Computed values

Task: estimate the r2SCAN+rVV10 result for tetragonal Rb2ReBr2Cl4 (I4/mmm).
Answer: ΔEf -1.52 eV atom⁻¹

Task: estimate the r2SCAN result for orthorhombic ThNiSi3 (Cmmm).
Answer: ΔEf -0.65 eV atom⁻¹

Task: estimate the r2SCAN result for tetragonal NiAuZn2 (P4/mmm).
Answer: ΔEf -0.21 eV atom⁻¹

Q: What does r2SCAN give for orthorhombic Pr3Ag4Sn4 (Immm)?
A: The ΔEf is -0.62 eV atom⁻¹.

Task: estimate the r2SCAN result for trigonal SrCaIrO6 (P-31c).
Answer: ΔEf -1.70 eV atom⁻¹

Q: What does r2SCANh give for orthorhombic chromium(II) orthosilicate (Cr2SiO4) (Fddd)?
A: The ΔEf is -2.45 eV atom⁻¹.

As measured, BiPO4 (monoclinic, P21/c) has a formation enthalpy of -1173 kJ/mol.
Task: estimate the HSE06 result for orthorhombic bismuth(III) phosphate (BiPO4) (Cmcm).
Answer: ΔEf -1.98 eV atom⁻¹

Task: estimate the r2SCAN result for Cr3PdP4 (Pm).
Answer: ΔEf -0.47 eV atom⁻¹

Q: What does r2SCAN+rVV10 give for monoclinic Rb2SrHfO4 (P2/c)?
A: The ΔEf is -2.81 eV atom⁻¹.

Q: What does r2SCAN give for cubic NiCo2Se4 (Fd-3m)?
A: The ΔEf is -0.36 eV atom⁻¹.

Task: estimate the r2SCAN+D3(BJ)-ATM result for Ti5NbCN5 (P3m1).
Answer: ΔEf -1.72 eV atom⁻¹

Q: What does r2SCAN+rVV10 give for tetragonal MgGaAlTe4 (I-4)?
A: The ΔEf is -0.63 eV atom⁻¹.